crystal & symmetry & theory & remark & result & experimental value \\
\hline
celestine (SrSO4) & - & r²SCAN & - & energy above hull 0.0 meV/atom; cohesive energy 5.11 eV/atom; density 3.96 g/cm³ & density 3.96 g/cm³ (α, rhombic, 293 K) \\
Al2GeCl8 & C2/m & r²SCAN+rVV10 & - & energy above hull 46 meV/atom; cohesive energy 3.57 eV/atom; density 2.30 g/cm³ & - \\
Cs2RbZrOF5 & I4mm & r²SCAN & - & energy above hull 8 meV/atom; cohesive energy 4.86 eV/atom; density 4.30 g/cm³ & - \\
K2NaAlAs2 & Ibam & r²SCAN+rVV10 & - & energy above hull 0.0 meV/atom; cohesive energy 2.87 eV/atom; density 2.89 g/cm³ & density 2.85 g/cm³ (orthorhombic, X-ray density) \\
C10H12F6O6 & P2_1 & r²SCAN+rVV10 & - & energy above hull 236 meV/atom; cohesive energy 4.60 eV/atom; density 1.88 g/cm³ & - \\
Li4RaAs2 & R-3m & r²SCAN & - & energy above hull 0.0 meV/atom; cohesive energy 2.87 eV/atom; density 4.45 g/cm³; formation energy with spin-orbit coupling -0.941 eV/atom & - \\
C12H20Ca2CuN6O22 & P-1 & r²SCAN+U+rVV10 & - & energy above hull 253 meV/atom; density 2.10 g/cm³ & - \\
BaAsS2 & P2_1/c & r²SCAN+rVV10 & - & energy above hull 27 meV/atom; cohesive energy 4.22 eV/atom; density 4.15 g/cm³ & - \\
CuZn(OH)3Cl & P2_1/m & r²SCAN+U+rVV10 & - & energy above hull 1 meV/atom; density 3.66 g/cm³ & - \\
C13H22O & P-1 & r²SCAN+rVV10 & - & energy above hull 133 meV/atom; cohesive energy 4.43 eV/atom; density 1.10 g/cm³ & - \\
TlBi2O4Cl & P4/mmm & r²SCAN & - & energy above hull 0.0 meV/atom; cohesive energy 3.61 eV/atom; density 8.91 g/cm³; formation energy with spin-orbit coupling -1.075 eV/atom & - \\
BaCuO2Cl & Cmcm & r²SCAN & - & energy above hull 0.0 meV/atom; cohesive energy 4.51 eV/atom; density 4.33 g/cm³ & - \\
C15H11NO2S & P-1 & r²SCAN+rVV10 & - & energy above hull 209 meV/atom; cohesive energy 5.27 eV/atom; density 1.49 g/cm³ & - \\
Ag3TaSe2S2 & Cmm2 & r²SCAN+rVV10 & - & energy above hull 53 meV/atom; cohesive energy 4.15 eV/atom; density 5.38 g/cm³; formation energy with spin-orbit coupling -0.471 eV/atom & - \\
Hg2PdNpO6 & C2/m & r²SCAN & - & energy above hull 32 meV/atom; cohesive energy 4.08 eV/atom; density 10.06 g/cm³; formation energy with spin-orbit coupling -1.462 eV/atom & - \\
LaPrO2Br2 & P4mm & r²SCAN+rVV10 & 4f levels left out & energy above hull 0.0 meV/atom; density 6.23 g/cm³ & - \\